Calculated properties

r²SCAN with HSE06 band edges gives a lanthanum-on-strontium substitution (La(Sr)) in double perovskite Sr₂DyNbO₆ (remark: further charges may be stable) a FWHM at 300 K of the luminescence from hole capture by a centre of charge 0 of 0.65 eV.

r2SCAN gives Hf₆IrIn₂ in P6̄2m an avg. Im ε_inter for λ from 800 to 2500 nm of 28.

r2SCAN gives orthorhombic Co₂P a largest site-resolved magnetic moment of 1.23 μB, a net magnetization of 0.00 T, an absolute value of the spin polarization at EF of 0.00 % and an energetic preference for ferromagnetism over the lowest-lying alternative ordering of -29 meV per magnetic atom.

PET-OMat-S (machine-learned potential) gives Hg₄RhNi in I4/mmm a bulk modulus K of 82 GPa.

r2SCAN gives Sc₄Zn₂InGa in R3̄m a real relative permittivity (n² − k²) at 633 nm of 0.14 and an ε2 at 633 nm of 23.

HSE06 gives the (011) MgAu₂F₈ surface in P2₁/c (F-terminated, with F, Au, F and F beneath, from the bulk band edges) a VBM depth below vacuum of 10.8 eV.

PBEsol predicts that the (111) Ta₃Ge₂ surface in P4/mbm has a workfunction of 4.6 eV.

RPA on RPBE's orbitals, for r²SCAN's lowest face gives LiBeP in P4/nmm a RPA surface energy of 0.52 J/m².